Simulation summary

compound & symmetry & case & method & result \\
\hline
InBeNaBr4 & P21/m, No. 11 & - & r2SCAN+rVV10 & formation energy -1.21 eV/atom \\
Ti3Y4GeO14 & R-3m, No. 166 & V_Y, Wyckoff position 3a (0, 0, 0) & DD-RSH-CAM & transition level above valence band (+3/0) 1.41 eV; transition level below conduction band (+3/0) 4.29 eV \\
V3B2 & P4/mbm, No. 127 & - & DFT (r2SCAN) & phonon energy below which half of the resistivity at 77 K lies 36 meV \\
Ir3Nb2Ta & P4/mmm, No. 123 & - & DFT (r2SCAN) & permittivity at 633 nm (ε1) 15; permittivity at 633 nm (ε2) 21 \\
In5S5Cl & P21/m, No. 11 & - & DFT (r2SCAN) & electron mass (along b) 0.35 m_e; electron mass (at 26° from [10−1]) 0.62 m_e; electron mass (at 3° from [101]) 1.1 m_e \\
IrSr2Li3O6 & P-1, No. 2 & - & DFT (r2SCAN) & nearest neighbours (Li–O) 1.91 Å; nearest neighbours (Ir–O) 1.94 Å; nearest neighbours (Sr–O) 2.45 Å \\
AlAgRu3Mo3 & Pmm2, No. 25 & - & WC & density of states within about 0.2 eV of the Fermi level 0.967 states/eV per atom \\
ZnNa2GeO4 & Pc, No. 7 & - & DFT (r2SCAN) & hole mass (at 3° from c) 5.4 m_e; hole mass (along b) 6.5 m_e; hole mass (at 3° from the normal to the bc plane) 22 m_e \\
Pb2Rb2Te2S & C2/m, No. 12 & - & r2SCAN+rVV10 & energy above hull 71 meV/atom; cohesive energy 3.07 eV/atom; density 5.17 g/cm³; formation energy with spin-orbit coupling -0.747 eV/atom \\
delafossite copper indium oxide & - & - & hybrid DFT (HSE06) & computed band gap 1.69 eV \\
AlGaIn2P4 & P-42c, No. 112 & - & DFT (r2SCAN) & density 4.09 g/cm³; energy above competing phases 14 meV/atom; cohesive energy 3.59 eV/atom \\
bismuth-IV & - & - & PBEsol + SOC & resistivity rise at 300 K 0.34 % per K; resistivity at 77 K 41 μΩ cm; resistivity of 8nm wire along best of three axes at 300 K 160 μΩ cm; current weighted mean free path at 300 K 1.3 nm; Drude lifetime at 300 K 1.8 fs; electronic thermal conductivity by Wiedemann Franz at 300 K 4.4 W/(m K) \\